At the DFT (r2SCAN) level, LaZnSn (space group No. 194) shows an energy above the convex hull of 0.0 meV/atom, a cohesive energy of the solid of 3.66 eV atom⁻¹, a total density of states (TDOS) at EF of 0.15 per eV per atom, a band value of the electronic specific heat coefficient of 1.05 mJ/(mol K²), a ρ of 6.80 g/cc and a formation energy per atom including spin-orbit coupling of -0.772 eV atom⁻¹.
According to r2SCAN+U, Ni2F5 (space group C2/m) has an energy above the convex hull of 99 meV/atom, a total density of states (TDOS) at EF of 0.15 per eV per atom, a band value of the electronic specific heat coefficient of 2.52 mJ/(mol K²) and a ρ of 4.43 g/cc.
At the DFT (r2SCAN) level, TmAu2 (space group No. 139) (remark: 4f levels left out) shows an energy above the convex hull of 0.0 meV/atom, a total density of states (TDOS) at EF of 0.32 per eV per atom, a band value of the electronic specific heat coefficient of 2.22 mJ/(mol K²), a ρ of 15.58 g/cc and a formation energy per atom including spin-orbit coupling of -0.971 eV atom⁻¹.
According to r2SCAN+rVV10, ordered Ta0.5Nb0.5WS4 (space group No. 25) has an energy above the convex hull of 15 meV/atom, a cohesive energy of the solid of 5.76 eV atom⁻¹, a total density of states (TDOS) at EF of 0.37 per eV per atom, a band value of the electronic specific heat coefficient of 5.22 mJ/(mol K²), a ρ of 6.59 g/cc and a formation energy per atom including spin-orbit coupling of -1.042 eV atom⁻¹.
According to DFT (r2SCAN), Zr8Sn4CN3 (space group No. 164) has an energy above the convex hull of 43 meV/atom, a cohesive energy of the solid of 6.17 eV atom⁻¹, a total density of states (TDOS) at EF of 0.38 per eV per atom, a band value of the electronic specific heat coefficient of 14.6 mJ/(mol K²), a ρ of 7.47 g/cc and a formation energy per atom including spin-orbit coupling of -1.133 eV atom⁻¹.
According to DFT (r2SCAN), Ti4NbIr3 (space group No. 47) has an energy above the convex hull of 20 meV/atom, a cohesive energy of the solid of 6.60 eV atom⁻¹, a total density of states (TDOS) at EF of 0.59 per eV per atom, a band value of the electronic specific heat coefficient of 11.12 mJ/(mol K²), a ρ of 11.72 g/cc and a formation energy per atom including spin-orbit coupling of -0.779 eV atom⁻¹.
At the DFT (r2SCAN) level, Sr3Ni6As4P2 (space group No. 71) shows an energy above the convex hull of 37 meV/atom, a cohesive energy of the solid of 4.22 eV atom⁻¹, a total density of states (TDOS) at EF of 0.60 per eV per atom, a band value of the electronic specific heat coefficient of 21.3 mJ/(mol K²) and a ρ of 6.23 g/cc.
At the DFT (r2SCAN) level, Zr3IrPdAuZn3 (space group No. 174) shows an energy above the convex hull of 0.0 meV/atom, a cohesive energy of the solid of 4.68 eV atom⁻¹, a total density of states (TDOS) at EF of 0.48 per eV per atom, a band value of the electronic specific heat coefficient of 10.26 mJ/(mol K²), a ρ of 10.18 g/cc and a formation energy per atom including spin-orbit coupling of -0.671 eV atom⁻¹.
According to DFT (r2SCAN), Sc12Co6Zn (space group Im-3) has an energy above the convex hull of 77 meV/atom, a cohesive energy of the solid of 4.27 eV atom⁻¹, a total density of states (TDOS) at EF of 0.91 per eV per atom, a band value of the electronic specific heat coefficient of 40.5 mJ/(mol K²) and a ρ of 4.46 g/cc.
At the DFT (r2SCAN) level, NiPd5Ga2 (space group No. 55) shows an energy above the convex hull of 66 meV/atom, a cohesive energy of the solid of 4.29 eV atom⁻¹, a total density of states (TDOS) at EF of 0.48 per eV per atom, a band value of the electronic specific heat coefficient of 9.12 mJ/(mol K²) and a ρ of 10.69 g/cc.
At the DFT (r2SCAN) level, NbFe4In (space group No. 216) shows an energy above the convex hull of 25 meV/atom, a cohesive energy of the solid of 4.60 eV atom⁻¹, a total density of states (TDOS) at EF of 0.43 per eV per atom, a band value of the electronic specific heat coefficient of 6.12 mJ/(mol K²) and a ρ of 8.55 g/cc.
According to DFT (r2SCAN), AgZr3S6 (space group R-3) has an energy above the convex hull of 39 meV/atom, a cohesive energy of the solid of 5.34 eV atom⁻¹, a total density of states (TDOS) at EF of 0.32 per eV per atom, a band value of the electronic specific heat coefficient of 7.6 mJ/(mol K²) and a ρ of 4.28 g/cc.
At the DFT (r2SCAN) level, Ca4Pd3 (space group No. 12) shows an energy above the convex hull of 60 meV/atom, a cohesive energy of the solid of 3.52 eV atom⁻¹, a total density of states (TDOS) at EF of 0.49 per eV per atom, a band value of the electronic specific heat coefficient of 8.05 mJ/(mol K²) and a ρ of 4.36 g/cc.
Measurements on Fe3S (I-4) find a density of 7.033 g/cm³ (Cr3P type, 298 K). At the DFT (r2SCAN) level, Fe3S (space group No. 82) shows an energy above the convex hull of 191 meV/atom, a cohesive energy of the solid of 4.32 eV atom⁻¹, a total density of states (TDOS) at EF of 0.35 per eV per atom, a band value of the electronic specific heat coefficient of 3.24 mJ/(mol K²) and a ρ of 6.75 g/cc.
At the DFT (r2SCAN) level, Ni5Rh4Cu (space group No. 12) shows an energy above the convex hull of 51 meV/atom, a cohesive energy of the solid of 4.84 eV atom⁻¹, a total density of states (TDOS) at EF of 1.05 per eV per atom, a band value of the electronic specific heat coefficient of 24.6 mJ/(mol K²) and a ρ of 10.49 g/cc.
According to DFT (r2SCAN), TiMn4Ga (space group No. 12) has an energy above the convex hull of 36 meV/atom, a cohesive energy of the solid of 3.56 eV atom⁻¹, a total density of states (TDOS) at EF of 0.74 per eV per atom, a band value of the electronic specific heat coefficient of 10.50 mJ/(mol K²) and a ρ of 6.40 g/cc.